Simulation summary

* SrAu2AgZn2 (C2/m): HISS conventional cell volume (Z = 2) 252.8 Å³
* potassium chromium selenide KCrSe2 (R-3m, rhombohedral): r2SCAN conventional cell volume (hexagonal axes, Z = 3) 281.6 Å³
* PbMgYTaO6 (F-43m, cubic): SevenNet-l3i5 (machine-learned potential) conventional cell volume (40 atoms) 510.8 Å³
* Hf2Pd3Ag intermetallic (P4mm, tetragonal): SevenNet-0 (machine-learned potential) conventional cell volume 105.6 Å³, number of atoms in the cell 6, volume per atom 17.59 Å³